According to r2SCAN, CrN<sub>3</sub>Zn<sub>2</sub> (Cmc2<sub>1</sub>) has a net magnetic moment of 1.00 μB/formula unit. At the r2SCAN level, HfOs<sub>2</sub>Ta<sub>2</sub> (I4/mmm) shows a net magnetic moment of 0.00 μB per formula unit. At the r2SCAN level, RuSSe (P2<sub>1</sub>3) shows a magnetic moment of 0.00 μB/formula unit. At the RPBE level, FeGe<sub>2</sub> (Fmmm) shows a net moment per formula unit of 0.00 μB. At the r2SCAN level, Ba<sub>2</sub>Ge<sub>2</sub>Sr (Pnma) shows a net moment per formula unit of 0.00 μB. According to PBE, NbPdSi (Pnma) has a net magnetisation per formula unit of 0.00 μ_B. According to r2SCAN+rVV10, Au<sub>2</sub>Si<sub>2</sub>Th (I4/mmm) has a total magnetic moment of 0.00 μB per formula unit. According to r2SCAN+rVV10, N<sub>4</sub>Sr<sub>4</sub>U (C2/m) has a net magnetic moment of 0.55 μB per formula unit. At the r2SCAN level, AgMn<sub>3</sub>Pd<sub>4</sub> (Pmmm) shows a total magnetic moment of 4.68 μB per formula unit. At the r2SCAN level, Ag2TaNbO6 (P21/c) shows a total spin moment per formula unit of 0.00 μB. At the r2SCAN level, Hf<sub>4</sub>TiZn<sub>5</sub> (P4/mmm) shows a total spin moment per formula unit of 0.00 μB. At the rev-vdW-DF2 level, Ac<sub>2</sub>Ga<sub>2</sub>Te (R-3m) shows a total magnetic moment of 0.00 μB per formula unit.